Computed values

molybdenite (MoS2) in P63/mmc, No. 194, complex formed by a substitutional Se impurity at the S site and a substitutional N impurity at the S site by HSE06 (remark: N_S–Se_S(-1) has its parts in two layers) -> total magnetic moment in charge state -1 0 μ_B
CdSnSbP in I212121, No. 24 by r²SCAN+SOC (remark: The undoped crystal's own electrons and holes change the coefficient by 10 μV/K or more up to 10¹⁸ per cm³ at 300 K, up to 10¹⁹ at 600 K and up to 10²⁰ at 900 K, and the second set's often at heavier doping and lower temperature too. Those values, of which some even have their sign reversed, hang on the gap, and on giving electrons and holes the same relaxation time. r2SCAN usually makes a gap too narrow. HSE06 gives these bands a gap of 0.28 eV) -> relaxation-time-normalized electrical conductivity of the undoped crystal parallel to the a axis at 300 K 0.32 ×10¹⁸ per Ω m s, relaxation-time-normalized electrical conductivity of the undoped crystal parallel to the a axis at 600 K 0.95 ×10¹⁸ per Ω m s, relaxation-time-normalized electrical conductivity of the undoped crystal parallel to the a axis at 900 K 1.9 ×10¹⁸ per Ω m s, intrinsic electrical conductivity in the b direction divided by the relaxation time at 300 K 0.25 ×10¹⁸ per Ω m s, intrinsic electrical conductivity in the b direction divided by the relaxation time at 600 K 0.78 ×10¹⁸ per Ω m s, intrinsic electrical conductivity in the b direction divided by the relaxation time at 900 K 1.7 ×10¹⁸ per Ω m s
MnGaNbO6 in P42nm, No. 102, at 300 K by r²SCAN+U -> median mean free path (MFP) of heat-conducting phonons 33 nm, median speed of heat-carrying phonons 4.0 km/s, κ-weighted median phonon relaxation time 7.0 ps
BaNi3Ge2 in P63/mmc, No. 194 by r2SCAN -> free-carrier plasma frequency 4.47 eV, √⟨v_F²⟩ 4.93 ×10⁵ m/s, resistivity–mean free path product (ρλ) 13.7 ×10⁻¹⁶ Ω m², plasma frequency along the direction where it is lowest 1.84 eV, largest intraband plasma frequency 5.31 eV, ρλ along the most favorable axis 9.87 ×10⁻¹⁶ Ω m²
ThTc2Al10 in Cmcm by r2SCAN -> average volume per atom 16.7 Å³/atom
Ga4Se3 in Pnnm, No. 58 by r2SCAN -> electron occupation of the 4s subshell per gallium atom 1.3, occupied Ga 4s band center relative to the valence band maximum -5.42 eV, electron occupation of the 4p subshell per gallium atom 1.6, electron occupation of the 4p subshell per selenium atom 4.4, occupied Se 4p band center relative to the valence band maximum -3.07 eV
Ta5NbC4 in P4/m, No. 83, at 6 GPa by LDA+SOC -> density of states within about 0.2 eV of the Fermi energy 0.407 states/eV per atom
Ag6Au5Bi in Cmmm, No. 65 by r2SCAN -> reflectance at 450 nm 66 %, reflectance at 550 nm 80 %, reflectance at 633 nm 81 %, reflectance at 650 nm 81 %